We ran r2SCAN+rVV10 on amorphous Ge25Sb38Te37 (at.%) (remark: a learned potential made the glass) and found that its material density is 5.80 g/cm³.